LuNi2Ge2 (#139) / PBEsol+DMFT / Sommerfeld coefficient γ 8.990 mJ/(mol K²)
CoAgAl2 (#225) / PBEsol+DMFT / Sommerfeld coefficient γ 8.236 mJ/(mol K²)
Sr2HgGe (#225) / PET-OMAD-S (machine-learned potential) / lowest zone-center optical phonon frequency (negative if imaginary) 54.41 1/cm / linear CTE α_avg (300 K) 20.84 ×10⁻⁶ K⁻¹ / overall Grueneisen parameter (T = 300 K) 1.567 / C_p at 300 K 101.08 J/(mol K) / third-law entropy at 298.15 K 199.88 J/(mol K)
Zr5CuSb3 (P63/mcm) / r2SCAN meta-GGA / phonon entropy at 50 K 27.9 J/(mol K) / phonon entropy at 100 K 104.4 J/(mol K) / phonon entropy at 200 K 229.5 J/(mol K) / phonon entropy at 298 K 313.2 J/(mol K) / phonon entropy at 600 K 466.2 J/(mol K) / phonon entropy at 1000 K 579.6 J/(mol K)
Co2Rh5Ir2 (#12) / r2SCAN meta-GGA / ΔE_hull 52 meV per atom / cohesive energy per atom 5.63 eV per atom / DOS(E_F) 1.07 per eV per atom / unrenormalized Sommerfeld coefficient γ_0 22.59 mJ/(mol K²) / ρ_calc 14.09 g/cm^3 / formation enthalpy with spin-orbit coupling 0.018 eV per atom
ZrPdSn (#62) / r2SCAN meta-GGA / ΔE_hull 139 meV per atom / cohesive energy per atom 5.07 eV per atom / DOS(E_F) 0.12 per eV per atom / unrenormalized Sommerfeld coefficient γ_0 0.87 mJ/(mol K²) / ρ_calc 8.84 g/cm^3 / formation enthalpy with spin-orbit coupling -0.723 eV per atom; vs experimental value: ZrPdSn (AgAsMg type, F-43m): density = 8.32 g/cm³ (powder, X-ray density)
ZrTi2N3 (#71) / r2SCAN meta-GGA / ΔE_hull 61 meV per atom / cohesive energy per atom 6.79 eV per atom / DOS(E_F) 0.40 per eV per atom / unrenormalized Sommerfeld coefficient γ_0 5.70 mJ/(mol K²) / ρ_calc 6.08 g/cm^3
amorphous Zn60Ga20W20 oxide / r2SCAN+rVV10 (remark: a learned potential made the glass) / vibrational entropy (300 K) 2.68 k_B per atom / ZPE 65.6 meV per atom
SrSO4 (#181) / r2SCAN meta-GGA / heat capacity at 50 K and constant volume 24.6 J/(mol K) / heat capacity at 100 K and constant volume 53.4 J/(mol K) / heat capacity at 200 K and constant volume 81.6 J/(mol K) / heat capacity at 298 K and constant volume 100.2 J/(mol K) / heat capacity at 600 K and constant volume 129.0 J/(mol K) / heat capacity at 1000 K and constant volume 141.0 J/(mol K); vs experimental value: SrSO4 (Pnma): heat capacity = 25.76 cal/(mol K) (298 K)
CrCo5 (P4/mmm) / PBEsol+DMFT / Sommerfeld coefficient γ 59.256 mJ/(mol K²)
CaPO3F·2H2O (#2) / r2SCAN+rVV10 / phonon entropy at 50 K 13 J/(mol K) / phonon entropy at 100 K 48 J/(mol K) / phonon entropy at 200 K 120 J/(mol K) / phonon entropy at 298 K 180 J/(mol K) / phonon entropy at 600 K 319 J/(mol K) / phonon entropy at 1000 K 442 J/(mol K)
SrRu2Si (#63) / PET-MAD, harmonic, at constant volume, on a structure that the potential relaxed and DFT didn't / harmonic heat capacity at 298 K by a learned potential 92.4 J/(mol K)
MgGa2Bi (#123) / r2SCAN meta-GGA / ΔE_hull 201 meV per atom / cohesive energy per atom 2.36 eV per atom / DOS(E_F) 0.32 per eV per atom / unrenormalized Sommerfeld coefficient γ_0 3.00 mJ/(mol K²) / ρ_calc 6.81 g/cm^3 / formation enthalpy with spin-orbit coupling 0.075 eV per atom
Ru2Ni2Cu (P-3m1) / PBEsol+DMFT / Sommerfeld coefficient γ 20.830 mJ/(mol K²)
amorphous indium germanium tin silicon oxide (In0.57Ge0.22Sn0.13Si0.08O1.715) / r2SCAN+rVV10 (remark: a learned potential made the glass) / vibrational entropy (300 K) 2.44 k_B per atom / ZPE 69.9 meV per atom
MoNb (#227) / PET-OMAD-S (machine-learned potential) / lowest zone-center optical phonon frequency (negative if imaginary) 193.4 1/cm / linear CTE α_avg (300 K) 5.980 ×10⁻⁶ K⁻¹ / overall Grueneisen parameter (T = 300 K) 1.523 / C_p at 300 K 47.16 J/(mol K) / third-law entropy at 298.15 K 60.76 J/(mol K)
Ba3HoPu2O9 (#164) / r2SCAN meta-GGA / ΔE_hull 16 meV per atom / DOS(E_F) 0.74 per eV per atom / unrenormalized Sommerfeld coefficient γ_0 26.4 mJ/(mol K²) / ρ_calc 8.09 g/cm^3 / total magnetic moment without the 4f contribution 0.00 μB per formula unit
CuGaTeS (I212121) / r2SCAN meta-GGA / phonon entropy at 50 K 19.2 J/(mol K) / phonon entropy at 100 K 52.4 J/(mol K) / phonon entropy at 200 K 105.6 J/(mol K) / phonon entropy at 298 K 142.0 J/(mol K) / phonon entropy at 600 K 209.2 J/(mol K) / phonon entropy at 1000 K 259.6 J/(mol K)
Ca2Pt2Ge (#43) / r2SCAN+DMFT at 600 K with a fixed double counting / magnetic-ion contribution to the states at the poorer edge of the DMFT gap (0 if there is no gap or a wide band sets it) 0.00 % / electronic heat capacity coefficient by DMFT 3.45 mJ/(mol K²)
ZnSnSbAs (#9) / r2SCAN+rVV10, harmonic / maximum phonon frequency (r2SCAN) 239 1/cm / r²SCAN-calculated S_vib at 298 K 154.4 J/(mol K) / wavenumber of the largest imaginary mode at the r²SCAN level (written as negative, 0 if absent) 0 1/cm / r2SCAN rms vibrational amplitude of Sb per Cartesian direction at 0 K 0.0394 Å / average vibrational frequency of Sb (r2SCAN) 125 1/cm / average force constant of the Sb atoms from the r2SCAN meta-GGA 139 N/m
C40 VSi2 (#181) / PBEsol+DMFT at 600 K with a fixed double counting, paramagnetic / energy gap from paramagnetic DMFT 0.0 eV / DMFT mass enhancement 1.23 / γ_DMFT per f.u. 7.1 mJ/(mol K²) / instantaneous on-site magnetic moment m_inst (DMFT) 1.833 μB / long-lived local magnetic moment (DMFT) 0.23 μB; vs experimental value: band gap = 0 eV (a metal, no gap), Sommerfeld coefficient = 6.06 mJ/(mol K²) (low-temperature specific heat)
Ti3Ir2Ge3 (#189) / PBEsol+DMFT / Sommerfeld coefficient γ 18.856 mJ/(mol K²)
Pd20Sb7:Cu,In (8 Cu_Pd per 20 Pd sites, 1 In_Sb per 7 Sb sites) / r2SCAN meta-GGA (remark: it fails the test of stability) / excess volume relative to the pure elements -12.30 % / heat of formation (ΔH_form) -0.2823 eV/atom / E(compound) − E(competing phases) 0.0489 eV/atom
La6Ru2Pd (#12) / r2SCAN meta-GGA / ΔE_hull 47 meV per atom / cohesive energy per atom 4.84 eV per atom / DOS(E_F) 0.96 per eV per atom / unrenormalized Sommerfeld coefficient γ_0 20.43 mJ/(mol K²) / ρ_calc 6.69 g/cm^3